DFT results

DFT (PBEsol) predicts that NbRhSi (F-43m) (remark: doubtful) has a mean clamped-ion dielectric constant of 23.09 and an orientationally averaged refractive index in the long-wavelength limit of 4.805. DD-RSH-CAM with spin-orbit coupling gives famatinite-type InGa3P4 (I-42m) a calculated band-gap energy of 2.3 eV. HSE12s+SOC gives Sr2ZrPt3Sb4 (P-4m2) (biaxially strained by +2.4% in the (001) plane, cell otherwise fixed) a calculated band-gap energy of 0.0 eV. r2SCAN+rVV10 gives Ba2P2Se6 (P21/c) a ΔE_hull of 0.0 meV per atom, a cohesive energy (E_coh) of 3.99 eV/atom and a theoretical density of 4.70 g/cm^3. DFT (r2SCAN) predicts that melilite-type Ba2ZnGe2OS6 (for T = 600 K) has a grain-interior phonon thermal conductivity parallel to a at 100 nm grain size of 0.84 W m-1 K-1, an intragrain lattice thermal conductivity along b for a grain size of 100 nm of 0.84 W m-1 K-1 and a grain-interior phonon thermal conductivity parallel to c at 100 nm grain size of 0.81 W m-1 K-1. r2SCAN + spin-orbit coupling predicts that C18H16Ge (C2/c) has a spin splitting of the valence band of 0.00 meV, a valence-band spin-splitting coefficient α of 0.00 eV Å, a CB spin splitting of 0.00 meV and a CB spin-splitting coefficient α of 0.00 eV Å. DFT (r2SCAN) predicts that Cr2Ir3Zn (P4/mmm) has a reflectance trough wavelength of 480 nm and a reflectance at the dip of 58 %. DFT (r2SCAN) gives MgAgAu4Zn2 (R-3m) a V_zz(Mg) of -0.06 ×10²¹ V/m², an EFG asymmetry parameter η at the Mg site of 0.00, an absolute value of eQV_zz/h at the magnesium nucleus of 0.305 MHz, a maximum magnesium nuclear quadrupole resonance (NQR) frequency of 0.092 MHz and an EFG asymmetry parameter η at the Ag site of 0.00. HISS predicts that Zr2Ag2Mg3Sn (Fmmm) has a calculated band-gap energy of 0.0 eV. r2SCAN+rVV10 gives C4H7BrINS2 (Cc) a shear modulus G of 5.5 GPa, an elastic modulus (E) of 14.5 GPa, a Poisson coefficient of 0.32, a theoretical density of 2.57 g/cm^3, a bulk modulus B of 13.0 GPa and a universal anisotropy index (5G_V/G_R + K_V/K_R − 6) of 1.5. DFT (r2SCAN) predicts that the (011) face of orthorhombic Pt3Si (top layer Pt, then PtSi) has a half the trace of the surface stress tensor (tensile positive) of 3.7 N/m. DFT (r2SCAN) predicts that Sr3Zn4Ga2 (C2/m) has a V_zz(Ga) of 7.51 ×10²¹ V/m², an EFG asymmetry parameter η at the Ga site of 0.18, an absolute value of eQV_zz/h at the gallium nucleus of 31.1 MHz and a maximum gallium nuclear quadrupole resonance (NQR) frequency of 15.6 MHz. r2SCAN with HSE06 band edges gives a P-site vacancy in Ca3Al2P4 (C2/c) (Wyckoff position 8f (0.16, 0.09, 0.94), at the chemical potential limit most favorable to the defect) an E_f(q = +3, E_F = E_VBM) of 0.19 eV, an E_f(q = +2, E_F = E_VBM) of 0.23 eV, an E_f(q = +1, E_F = E_VBM) of 0.41 eV, an E_f(q = 0, E_F = E_VBM) of 1.81 eV, an E_f(q = -1, E_F = E_VBM) of 3.51 eV and an E_f(q = -2, E_F = E_VBM) of 5.70 eV. r2SCAN+rVV10 predicts that Ag2HgBr3Cl (Cm) has an average Bader charge of Ag of 0.54 e, an average Bader charge of Hg of 0.79 e, an average Bader charge of Br of -0.44 e and an average Bader charge of Cl of -0.56 e. r2SCAN+U predicts that NaYPuBr6 (P-31c) has a ΔE_hull of 1 meV per atom and a theoretical density of 4.51 g/cm^3. r2SCAN+rVV10 gives amorphous Zr58Ba25Nb17 oxide (remark: a learned potential made the glass) a density (d) of 5.204 g/cm^3, an elastic modulus (E) of 85.0 GPa, a mean cationic coordination number ⟨CN⟩ of 6.50, an average bond length of 2.303 Å and a formation energy of -3.46 eV/atom.